r2SCAN+rVV10 predicts that BaAg2SnAs (I4mm) has a crystal density of 7.33 g/cm3.
r2SCAN gives Cu2MgGaS4 (I-42m) a crystal density of 3.75 g/cm3.
rev-vdW-DF2 predicts that AlS2 (R3m) has a crystal density of 2.78 g/cm3, a signed distance to the hull of all other phases (positive above) of 384 meV atom⁻¹ and an electronic density of states at the Fermi level N(E_F) of 0.60 per eV per atom.
r2SCAN gives Mo2Ni3P (P6_3/mmc) a crystal density of 9.35 g/cm3, a signed distance to the hull of all other phases (positive above) of -11 meV atom⁻¹, a cohesive energy per atom of 5.08 eV atom⁻¹ and an electronic density of states at the Fermi level N(E_F) of 0.48 per eV per atom. As measured, Mo2Ni3P (P63/mmc) has a density of 9.15 g/cm³ (MgZn2 type, X-ray density, X-ray diffraction).
r2SCAN+rVV10 predicts that Bi2TeS2 (R3m) has a crystal density of 7.03 g/cm3, a signed distance to the hull of all other phases (positive above) of 21 meV atom⁻¹ and a cohesive energy per atom of 3.13 eV atom⁻¹.
r2SCAN gives Y2BeAl2O7 (P-421m) a crystal density of 4.25 g/cm3, a signed distance to the hull of all other phases (positive above) of 92 meV atom⁻¹ and a cohesive energy per atom of 6.70 eV atom⁻¹.
r2SCAN+rVV10 gives BiInS2 (P6_3/mcm) a crystal density of 6.17 g/cm3, a signed distance to the hull of all other phases (positive above) of 18 meV atom⁻¹, a cohesive energy per atom of 3.40 eV atom⁻¹ and an electronic density of states at the Fermi level N(E_F) of 0.05 per eV per atom.
r2SCAN+rVV10 gives amorphous 57.1ZrO2–14.3Bi2O3–28.6TiO2 (mol%) (remark: a learned potential made the glass) a volumetric mass density of 6.16 g/cm3.